Computed values

| Crystal | Space group | Case | Functional | Remark | Result |
|---|---|---|---|---|---|
| monoclinic Al2SnOBr6 | P21/c | - | r2SCAN+rVV10 | - | mean Bader basin volume (Al) 4.6 Å³; mean Bader basin volume (Sn) 26.1 Å³; mean Bader basin volume (O) 17.7 Å³; mean Bader basin volume (Br) 40.7 Å³ |
| cubic Bi3Al5O12 | Ia-3d | Al self-interstitial (Al_i), in the growth that favours it most | r2SCAN with HSE06 band edges | further charges may be stable | formation energy with Fermi level in mid gap 5.29 eV |
| GeNb3O6 | P63/mcm | - | r2SCAN | - | absorption of a small sphere in water (400 to 700 nm) 4.1 μm²/μm³; absorption of a small sphere in water (700 to 1350 nm) 1.5 μm²/μm³ |
| monoclinic SrMg3TiN4 | Cm | at 300 K | r2SCAN | - | cubic forces at classical thermal displacements percent of harmonic 15; four phonon percent of heat carrying phonons scattering 6; tunnelling percent of conductivity 3 |
| tetragonal MgAg2SiTe4 | I-4 | - | PET-OMat-S (machine-learned potential) | - | shear modulus (Hill average) 14.47 GPa; Young's modulus (Hill average) 38.59 GPa; elastic constant C11 51.42 GPa; elastic constant C12 32.05 GPa; elastic constant C13 32.56 GPa; elastic constant C33 50.49 GPa |
| monoclinic C14H12N2NiO4 | P21/c | - | r2SCAN+rVV10 | - | energy of formation -0.17 eV/atom |
| orthorhombic V5Sn | Cmmm | - | r2SCAN | - | electron-phonon coupling constant λ 0.634; electrons' mean free path at 300 K 2.283 nm |
| wurtzite-stannite Cu2ZnGeS4 | Pmn21 | S monovacancy (V_S), site 4b at 0.24 0.84 0.87, in the growth that favours it most | r2SCAN with HSE06 band edges | further charges may be stable | formation energy with Fermi level at valence band top (charge 0) 1.78 eV |
| monoclinic ordered WTe1.25S0.75 | Cm | - | vdW-DF-C09 | - | volume 22.2 Å³/atom |
| cubic Cs2CeCl6 (1 1 1) surface | Fm-3m | 18.3 Å film | r2SCAN | - | surface ionization energy 7.34 eV |
| InSn2Se3 | I4/mmm | - | r2SCAN+rVV10 | - | nearest neighbours (In–Se) 2.95 Å; nearest neighbours (Sn–Se) 2.96 Å |
| tetragonal Zr2N | I41/amd | - | rev-vdW-DF2 | - | calculated band gap 0.00 eV |
| SrY2PdO6 | P21/c | - | r2SCAN | - | distance to the next valence band 0.00 eV |
| BaVO2(PO4) | P21/c | (10-2) surface, ending in O over O, from the bulk band edges | HSE06 | - | surface ionization energy 8.00 eV |
| 3R-NbS2 | - | - | r2SCAN+D3(BJ) | - | elastic constant C33 51.07 GPa; elastic constant C44 10.64 GPa; Poisson's ratio (Hill average) 0.270 |
| tetragonal NaBH4 | P42/nmc | substitutional Ca impurity at the Na site (Ca_Na) | r2SCAN with HSE06 band edges | - | unpaired electrons (charge +1) 0.00; unpaired electrons (charge 0) 1; unpaired electrons (charge -1) 0.00 |
| AgW(PO4)2 | C2/m | - | r2SCAN+U shifted to the HSE06 gap | - | calculated onset above band gap 0.18 eV; onset of direct absorption at 10 per μm 3.44 eV; direct absorption at 589 nm 2.1 per μm; efficiency of an ideal solar cell 0.5 μm thick by direct absorption 19.3 % |
| monoclinic BaSc2Si3O10 | P21/m | substitutional Mg impurity at the Sc site (Mg_Sc) | r2SCAN with HSE06 band edges | - | emission width at 300 K (electron capture at charge 0) 0.71 eV |
| NiCuAuZn | Pmmm | - | r2SCAN | - | highest phonon energy 30 meV |
| monoclinic NaTl2ScCl6 | P21/c | - | r2SCAN+rVV10 | - | energy above hull 0.0 meV/atom; cohesive energy 3.75 eV/atom; density 4.35 g/cm³; formation energy with spin-orbit coupling -1.922 eV/atom |
| monoclinic Na2Ta5N8 (1 0 2) surface | P2/m | - | r2SCAN | - | surface energy 1.05 J/m2 |
| rhombohedral NaTl2Rh3O8 | R3m | - | r2SCAN | - | mean Bader basin volume (Na) 9.0 Å³; mean Bader basin volume (Tl) 20.6 Å³; mean Bader basin volume (Rh) 12.0 Å³; mean Bader basin volume (O) 12.3 Å³ |
| rhombohedral MgMnTi2O6 | R3 | - | r2SCAN+U and HSE06 | signs depend on the cell's orientation | piezoelectric stress coefficient (e11) 0.10 C/m²; piezoelectric stress coefficient (e14) -0.03 C/m²; piezoelectric stress coefficient (e15) 0.01 C/m²; piezoelectric stress coefficient (e22) -0.01 C/m²; piezoelectric stress coefficient (e31) 0.03 C/m²; piezoelectric stress coefficient (e33) 0.23 C/m² |
| MnCo2Pt4Ni | P2/m | - | PBEsol+DMFT | - | calculated band gap 0.00 eV |